{"formula": "Pb₅SrTe₆", "sg": "C2/m", "case": "external pressure of 4.5 GPa", "xc": "TASK", "calculated energy band gap [eV]": 1.86}
{"formula": "K₂NaCoC₆N₆(0 1 0)", "sg": "P2₁/c", "case": "top layer N, then CN and C, from the bulk band edges", "xc": "HSE06", "surface electron affinity χ [eV]": 2.56}
{"formula": "RbLuSe₂(0001) (R3̄m) with a MgO(100) (Fm3̄m) overlayer", "xc": "r2SCAN+rVV10", "ideal work of separation [J/m2]": 0.17, "shortest nearest-neighbor distance across the interface [angstrom]": 3.59, "interface dipole barrier [eV]": 0.21}
{"formula": "P41212 SiO2(001) on P21 HfZrO4(001) [ferroelectric hafnia (100)]", "xc": "r2SCAN+rVV10", "ideal work of separation [J/m2]": 3.19, "shortest nearest-neighbor distance across the interface [angstrom]": 1.64, "interface dipole barrier [eV]": 1.36}
{"formula": "AlGa₂AsTe₃", "sg": "Cm", "xc": "r²SCAN", "remark": "doubtful", "hole effective mass (harmonic mean over directions) [m₀]": 0.347}
{"formula": "Au4BiSb", "sg": "F-43m", "xc": "r²SCAN", "average volume per atom [Å³/atom]": 21.2}
{"formula": "SnPbBr₄", "sg": "C2/m", "xc": "r2SCAN shifted to the HSE06 gap + spin-orbit coupling", "calculated E_onset − E_g [eV]": 0.37, "lowest photon energy with direct absorption coefficient α_dir ≥ 10 μm⁻¹ [eV]": 3.54, "direct contribution to the absorption coefficient at 589 nm [per μm]": 0.00, "ideal solar conversion efficiency of a 0.5 micron thick PV cell without phonon-assisted absorption [%]": 7.4}
{"formula": "Au₅RuLa₆", "sg": "Immm", "xc": "r²SCAN", "electric field gradient (EFG) V_zz at ruthenium nuclei [×10²¹ V/m²]": 0.44, "asymmetry parameter of the electric field gradient at Ru": 0.40}
{"formula": "Au₂BaAs₂", "sg": "P2₁/m", "xc": "r²SCAN", "DOS at E_F [per eV per atom]": 0.41}
{"formula": "Y2Ir5InGa2", "sg": "P4/mbm", "xc": "r²SCAN", "ρ × λ (worst axis) [×10⁻¹⁶ Ω m²]": 30.4}
{"formula": "In₃P₂O₈(1 0 0)", "sg": "I4̄3d", "case": "top layer 0.5 In (out of 3 In), then a half-occupied layer of O, P, 2 O, 2.5 In (out of 3 In) and 2 O", "xc": "r²SCAN", "electron work function [eV]": 4.70}
{"formula": "K3VO3S", "sg": "P21/m", "xc": "HSE06", "calculated energy band gap [eV]": 4.34}
{"formula": "Sn₆Ru₄Ca", "sg": "I4̄2m", "case": "neutral missing Ca atom (VCa), under calcium-rich conditions", "xc": "r²SCAN", "formation energy before geometry optimization [eV]": 3.65, "total magnetic moment change ΔM [μB]": 0.0}
{"formula": "HfU₂Rb₂Se₆", "sg": "C2/m", "xc": "r2SCAN+rVV10", "abs(m_spin) on U (SOC) [μB]": 2.41}
{"formula": "CdCuPt₂Sc₄", "sg": "C2/m", "xc": "PET-OMAD-S (machine-learned potential)", "average volume per atom [Å³/atom]": 17.8}
{"formula": "ZnBiSbO", "sg": "P4/nmm", "xc": "MACE-MPA-0 (machine-learned potential)", "remark": "without LO-TO splitting", "highest Γ-point phonon frequency [1/cm]": 311}
{"formula": "MnK₂P₂S₆", "sg": "P2₁/c", "xc": "r2SCAN+rVV10", "calculated energy band gap [eV]": 2.23}
{"formula": "Al₃CuSc₆", "sg": "P2₁/m", "xc": "r²SCAN", "NN Sc–Cu separation [angstrom]": 2.64, "NN Sc–Al separation [angstrom]": 2.86}
{"formula": "BeNa₂Br₄", "sg": "Pnma", "xc": "r2SCAN+rVV10", "energy above hull (E_hull) [meV/atom]": 0.0, "E_coh per atom [eV per atom]": 3.24, "mass per unit volume [g/cc]": 3.28}
{"formula": "YCeO₂I₂", "sg": "P4mm", "xc": "r2SCAN+rVV10", "abs(m_spin) on Ce (SOC) [μB]": 0.92}
{"formula": "non-crystalline Al₀.₄₇Si₀.₃₅Ba₀.₁₈O₁.₅₈₅", "xc": "r2SCAN+rVV10", "remark": "a learned potential made the glass", "electronic contribution to the dielectric constant": 2.53, "static permittivity ε_s": 7.82}
{"formula": "Ti3Ga5", "sg": "Pmmm", "case": "neutral Ga vacancy (site 1 of 4), 32-atom cell", "xc": "r2SCAN+SOC", "DOS near E_F (about ±0.4 eV) [states/eV per atom]": 0.526}
{"formula": "NaK₅O₃", "sg": "C2/m", "xc": "r²SCAN", "NN Na–O separation [angstrom]": 2.34, "NN K–O separation [angstrom]": 2.55}
{"formula": "K2Si2O5", "sg": "Cc", "case": "B on Si's site, site 4a at 0.34 0.48 0.64", "xc": "r2SCAN with HSE06 band edges", "free-to-bound emission linewidth at room temperature (electron capture in charge state 0) [eV]": 0.92}
{"formula": "SnCoNiCuS₄", "sg": "Pc", "xc": "r2SCAN+rVV10", "maximum local moment m_max [μB]": 2.13, "saturation magnetization [T]": 0.00, "energy by which FM order is favored over the best competing order [meV per magnetic atom]": -26}
{"formula": "CeNi9In2", "sg": "P4/mbm", "xc": "r²SCAN", "average volume per atom [Å³/atom]": 13.5}
{"formula": "Sr₃SbBr₃", "sg": "Pm3̄m", "xc": "HSE06", "calculated energy band gap [eV]": 2.29}
{"formula": "Pd₄La₂CaGe₃", "sg": "P4̄m2", "xc": "r²SCAN", "electric field gradient (EFG) V_zz at calcium nuclei [×10²¹ V/m²]": 4.23, "asymmetry parameter of the electric field gradient at Ca": 0.00, "abs(C_Q) for Ca [MHz]": 4.18, "maximum calcium nuclear quadrupole resonance (NQR) frequency [MHz]": 0.895, "electric field gradient (EFG) V_zz at lanthanum nuclei [×10²¹ V/m²]": 6.22, "asymmetry parameter of the electric field gradient at La": 0.72}
{"formula": "Ga₄Cu₃Zr₂", "sg": "Cmce", "xc": "r²SCAN", "ε_2 at 0.5 eV excluding the intraband (Drude) term": 70, "ε_2 at 0.75 eV excluding the intraband (Drude) term": 58, "ε_2 at 1 eV excluding the intraband (Drude) term": 43, "ε_2 at 1.25 eV excluding the intraband (Drude) term": 28, "ε_2 at 1.5 eV excluding the intraband (Drude) term": 24, "ε_2 at 2 eV excluding the intraband (Drude) term": 18}
{"formula": "C₁₁H₁₃NO₃", "sg": "P1̄", "xc": "r2SCAN+rVV10", "2p orbital population per N atom (occupied states)": 3.8, "DOS-weighted average of E − E_VBM over occupied N 2p states [eV]": -5.65}
{"formula": "RuSc₂BiO₈", "sg": "Cmmm", "xc": "r²SCAN", "mean Bi on-site force constant [N/m]": 371, "mean Sc on-site force constant [N/m]": 214, "mean Ru on-site force constant [N/m]": 586, "mean O on-site force constant [N/m]": 191}
{"formula": "Zn₂OSe", "sg": "I4̄2d", "xc": "r²SCAN", "pressure coefficient of the band gap dE_g/dP [meV/GPa]": 36.8, "calculated dE_g/d ln V [eV]": -3.61, "calculated derivative of the smallest direct gap with respect to ln V [eV]": -3.63, "bulk modulus B [GPa]": 98.2}